Q: What does r2SCAN + spin-orbit coupling give for hole carriers in AgGa₅Se₄S₄ [P4̄2m] (remark: The undoped crystal's own electrons and holes change the coefficient by 10 μV/K or more up to 10¹⁸ per cm³ at 900 K, and the second set's often at heavier doping and lower temperature too. Those values hang on the gap, and on giving electrons and holes the same relaxation time. r2SCAN usually makes a gap too narrow. HSE06 gives these bands a gap of 1.49 eV)?
A: The Seebeck coefficient at 300 K (doping 1e+18 per cm³) is 626 μV/K, the Seebeck coefficient at 300 K (doping 1e+19 per cm³) is 428 μV/K, the Seebeck coefficient at 300 K (doping 1e+20 per cm³) is 230 μV/K and the Seebeck coefficient at 300 K (doping 1e+21 per cm³) is 54 μV/K.

Task: estimate the HSE06 result for Rb₂SrCuF₆ [I4/mmm].
Answer: calculated least direct gap 4.59 eV

Task: estimate the r2SCAN result for Fe₂Rh [P4/mmm].
Answer: reflectance (450 nm) 60 %, reflectance (550 nm) 58 %, reflectance (633 nm) 54 % and reflectance (650 nm) 53 %

Task: estimate the r2SCAN result for TiCu₄ZnAl₂ [I4₁/amd].
Answer: plasma frequency 3.49 eV, rms Fermi velocity 5.83 ×10⁵ m/s, resistivity times mean free path 24.4 ×10⁻¹⁶ Ω m², lowest plasma frequency 2.82 eV, highest plasma frequency 3.78 eV and resistivity times mean free path along best axis 20.2 ×10⁻¹⁶ Ω m²

Q: What does r2SCAN+rVV10 give for AgGa5Se8 [P-42m] (at 300 K)?
A: The lattice thermal conductivity within one 100 nm grain (a) is 2.6 W/(m K), the lattice thermal conductivity within one 100 nm grain (b) is 2.6 W/(m K) and the lattice thermal conductivity within one 100 nm grain (c) is 0.44 W/(m K).

Task: estimate the r2SCAN result for K₂Ti₈O₁₇ [C2/m].
Answer: hole mass (along b) 3.9 m_e and hole mass (along c) 6.1 m_e

Task: estimate the r2SCAN shifted to the HSE06 gap result for KLaZnS₃ [Pnma].
Answer: onset of direct absorption at 1 per μm 3.48 eV, calculated onset above band gap 0.13 eV, onset of direct absorption at 10 per μm 3.81 eV, direct absorption at 589 nm 0.00 per μm and efficiency of an ideal solar cell 0.5 μm thick by direct absorption 1.3 %

As measured, Dy2O3 (cubic, Ia-3) has a density of 8.17 g/cm³ (theoretical density).
Q: What does r2SCAN give for dysprosium oxide [R3̄c]?
A: The density is 8.55 g/cm³ and the energy above competing phases is 49 meV/atom.

Task: estimate the r2SCAN result for Sr₂Fe₂Ge₂N [C2/m].
Answer: states at the Fermi level 0.26 per eV per atom

Q: What does r2SCAN give for Ca₃PdGa₂ [Pnma]?
A: The states at the Fermi level per eV per atom of its element (Ca 3d) is 0.40, the states at the Fermi level per eV per atom of its element (Pd 4d) is 0.21, the states at the Fermi level per eV per atom of its element (Ga 4s) is 0.029 and the states at the Fermi level per eV per atom of its element (Ga 4p) is 1.03.

Q: What does r2SCAN give for CaAg₂Au₁₀ [Fmmm]?
A: The states at the Fermi level is 0.24 per eV per atom.

Q: What does PET-MAD-S 1.6 (machine-learned potential) give for TiNb₂Si₂ [P4/mbm]?
A: The elastic constant C44 is 113.0 GPa, the Poisson's ratio (Hill average) is 0.216, the longitudinal speed of sound in a polycrystal is 7.067 km/s, the transverse speed of sound in a polycrystal is 4.253 km/s and the elastic Debye temperature is 560.5 K.

Q: What does r2SCAN give for beta-Pd₂As?
A: The elastic constant (C11) is 182 GPa, the elastic constant (C12) is 163 GPa, the elastic constant (C13) is 135 GPa, the elastic constant (C33) is 162 GPa and the elastic constant (C44) is 19.0 GPa.

Q: What does HSE06 give for BaNi₂SbAs [P4/nmm]?
A: The calculated band gap is 0.0 eV.

Task: estimate the r2SCAN shifted to the HSE06 gap result for CaLaON [Pmma].
Answer: refractive index at 589 nm (along a) 2.17, refractive index at 589 nm (along b) 2.52 and refractive index at 589 nm (along c) 2.21

Q: What does rev-vdW-DF2 give for Nb₂Pd [Fmmm] (+0.5% biaxial strain in the (100) plane)?
A: The density of states within about 0.2 eV of the Fermi level is 0.724 states/eV per atom, the mean Fermi velocity is 5.056 10⁵ m/s, the energy relative to the unstrained cell is 0.475 meV/atom and the mean in-plane stress, positive in tension is 0.783 GPa.